amorphous Mo49Si29Al22
functional: r2SCAN
remark: a learned potential made the glass; this method failed its lab check
total thermal conductivity at 300 K: 4.05 W/(m K)
electronic thermal conductivity at 300 K: 3.41 W/(m K)
vibrational thermal conductivity at 300 K: 0.64 W/(m K)

amorphous Ta46Ti44Ni10
functional: r2SCAN
remark: a learned potential made the glass; some cells are partly ordered; this method failed its lab check
total thermal conductivity at 300 K: 5.23 W/(m K)
electronic thermal conductivity at 300 K: 4.76 W/(m K)
vibrational thermal conductivity at 300 K: 0.47 W/(m K)